Calculated properties

r²SCAN gives tetragonal Y$_2$GeS (space group I4$_1$/amd, no. 141) a sulfur electric field gradient (V$_{zz}$) of 0.59 ×10²¹ V/m², an EFG asymmetry parameter η at the S site of 0.00, an abs(C$_Q$) for S of 0.986 MHz and a highest nuclear quadrupole resonance frequency of sulfur of 0.493 MHz.
r²SCAN predicts that orthorhombic NiPd$_5$Au$_2$ (space group Pbam, no. 55) has a nickel electric field gradient (V$_{zz}$) of -2.69 ×10²¹ V/m², an EFG asymmetry parameter η at the Ni site of 0.89, an abs(C$_Q$) for Ni of 10.5 MHz and a highest nuclear quadrupole resonance frequency of nickel of 5.92 MHz.
r²SCAN gives tetragonal Sc$_2$MgIn$_9$ (space group P4/mmm, no. 123) a scandium electric field gradient (V$_{zz}$) of -0.14 ×10²¹ V/m², an EFG asymmetry parameter η at the Sc site of 0.00, an abs(C$_Q$) for Sc of 0.754 MHz, a highest nuclear quadrupole resonance frequency of scandium of 0.162 MHz, a magnesium electric field gradient (V$_{zz}$) of 0.28 ×10²¹ V/m² and an EFG asymmetry parameter η at the Mg site of 0.00.
r2SCAN+rVV10 predicts that triclinic C$_9$H$_{10}$N$_4$O$_2$S (space group P$\bar{1}$, no. 2) has a sulfur electric field gradient (V$_{zz}$) of 20.1 ×10²¹ V/m², an EFG asymmetry parameter η at the S site of 0.99, an abs(C$_Q$) for S of 33.7 MHz and a highest nuclear quadrupole resonance frequency of sulfur of 19.4 MHz.
r2SCAN+rVV10 gives rhombohedral NaPaS$_3$ (space group R$\bar{3}$, no. 148) a sodium electric field gradient (V$_{zz}$) of 0.27 ×10²¹ V/m², an EFG asymmetry parameter η at the Na site of 0.00, an abs(C$_Q$) for Na of 0.669 MHz, a highest nuclear quadrupole resonance frequency of sodium of 0.334 MHz, a protactinium electric field gradient (V$_{zz}$) of 5.10 ×10²¹ V/m² and an EFG asymmetry parameter η at the Pa site of 0.00.
r²SCAN gives orthorhombic TeO$_2$ (space group Fdd2, no. 43) a tellurium electric field gradient (V$_{zz}$) of -49.4 ×10²¹ V/m², an EFG asymmetry parameter η at the Te site of 0.50, an oxygen electric field gradient (V$_{zz}$) of 11.5 ×10²¹ V/m², an EFG asymmetry parameter η at the O site of 0.56, an abs(C$_Q$) for O of 7.15 MHz and a highest nuclear quadrupole resonance frequency of oxygen of 2.03 MHz.
r²SCAN predicts that orthorhombic NaCd$_2$ZnF$_8$ (space group Cmmm, no. 65) has a zinc electric field gradient (V$_{zz}$) of -7.82 ×10²¹ V/m², an EFG asymmetry parameter η at the Zn site of 0.21, an abs(C$_Q$) for Zn of 23.1 MHz and a highest nuclear quadrupole resonance frequency of zinc of 6.85 MHz.
r²SCAN gives hexagonal MgCu$_2$ (space group P6$_3$/mmc, no. 194) a magnesium electric field gradient (V$_{zz}$) of -0.41 ×10²¹ V/m², an EFG asymmetry parameter η at the Mg site of 0.00, an abs(C$_Q$) for Mg of 1.97 MHz and a highest nuclear quadrupole resonance frequency of magnesium of 0.590 MHz.